Simulation summary

DFT (PBEsol) predicts that LaCoPO in P4/nmm has a current-weighted electron mean free path at 300 K of 11 nm.